Ba2 Ge1 S4 (#62) was studied in r2SCAN meta-GGA, where its total magnetic moment per atom equals 0.00 Bohr magnetons per atom.

Within r2SCAN+U, Cr1 F4 In1 (#15) is found to have a total magnetic moment per atom of 0.00 Bohr magnetons per atom.

Within r2SCAN+U, Ba3 Np1 O9 Zr2 (#164) is found to have a total magnetic moment per atom of 0.00 Bohr magnetons per atom.

The (110) surface of MnNiSn (F-43m) (6.1 Å film) was studied in r2SCAN meta-GGA, where its total magnetic moment per atom equals 1.49 Bohr magnetons per atom.

Within r2SCAN+U, Mn1 Mo1 Nb1 O6 (#102) is found to have a total magnetic moment per atom of 0.00 Bohr magnetons per atom.

Within r2SCAN+rVV10, Cu1 F6 Sn1 (#2) (uniaxial [010] strain of -4.5%) is found to have a total magnetic moment per atom of 0.12 Bohr magnetons per atom.

Within r2SCAN+rVV10, ilmenite-type manganese metagermanate (under biaxial strain of -0.5% in the (0001) plane) is found to have a total magnetic moment per atom of 0.00 Bohr magnetons per atom.

Within r2SCAN meta-GGA, Al1 Ga2 O4 (#12) is found to have a total magnetic moment per atom of 0.00 Bohr magnetons per atom.

Hg1 In1 Te2 (#166) was studied in r2SCAN+rVV10, where its total magnetic moment per atom equals 0.00 Bohr magnetons per atom.

Within r2SCAN+U, SrAg2NpCl8 (P-1) is found to have a total magnetic moment per atom of 0.25 Bohr magnetons per atom.

Within r2SCAN meta-GGA, Au4 Ti1 (#87) is found to have a total magnetic moment per atom of 0.00 Bohr magnetons per atom.

Ca2 In1 O1 Sr1 (#123) was studied in r2SCAN+rVV10, where its total magnetic moment per atom equals 0.00 Bohr magnetons per atom.

Within HSE06 hybrid DFT, Co1 Pd2 Ru1 Si2 (#115) is found to have a total magnetic moment per atom of 0.43 Bohr magnetons per atom.

MgAl2Te4 (Amm2) was studied in r2SCAN+rVV10, where its total magnetic moment per atom equals 0.00 Bohr magnetons per atom.

Sn4 Ti1 V1 (#140) was studied in r2SCAN meta-GGA, where its total magnetic moment per atom equals 0.13 Bohr magnetons per atom.

Within r2SCAN+rVV10, Hg2 Se1 (#166) is found to have a total magnetic moment per atom of 0.00 Bohr magnetons per atom.

Mo1 S7 Se1 Ta3 (#160) was studied in r2SCAN+rVV10, where its total magnetic moment per atom equals 0.16 Bohr magnetons per atom.

Within r2SCAN meta-GGA, BaHfN2 (P4/nmm) is found to have a total magnetic moment per atom of 0.00 Bohr magnetons per atom.

Within r2SCAN meta-GGA, Ge1 Sc1 Y1 (#189) is found to have a total magnetic moment per atom of 0.66 Bohr magnetons per atom.

Ag2RhHfO5 (P-1) was studied in r2SCAN meta-GGA (remark: the magnetic order is undecided), where its total magnetic moment per atom equals 0.00 Bohr magnetons per atom.

Within DFT (PBEsol), CrFe5Pd2 (I4/mmm) (remark: doubtful) is found to have a total magnetic moment per atom of 0.97 Bohr magnetons per atom.

Within r2SCAN+rVV10, Am1 Cs1 Hg1 Se3 (#63) is found to have a total magnetic moment per atom of 1.00 Bohr magnetons per atom.

EuSrTi2O6 (I-42m) (at 4 GPa) was studied in r2SCAN meta-GGA, where its total magnetic moment per atom equals 0.69 Bohr magnetons per atom.

F4 Ni1 Ra1 (#36) was studied in r2SCAN+U, where its total magnetic moment per atom equals 0.00 Bohr magnetons per atom.